Task: estimate the r²SCAN result for tetragonal NiCu2Si [I-4m2, tetragonal].
Answer: ħω_p (intraband, unscreened) 7.24 eV, lowest unscreened intraband plasma energy over electric-field directions 6.98 eV, lowest plasmon energy 18.72 eV, localized surface plasmon resonance quality factor −ε1/ε2 at 633 nm 0.28, solar absorptance of an opaque sample 34 % and luminous transmittance of a 10 nm thick film 33 %

Q: What does r²SCAN give for orthorhombic Al4Y [Imma, orthorhombic]?
A: The ħω_p (intraband, unscreened) is 4.14 eV, the lowest unscreened intraband plasma energy over electric-field directions is 3.32 eV, the lowest plasmon energy is 14.81 eV, the localized surface plasmon resonance quality factor −ε1/ε2 at 633 nm is 0.22, the solar absorptance of an opaque sample is 32 % and the luminous transmittance of a 10 nm thick film is 12 %.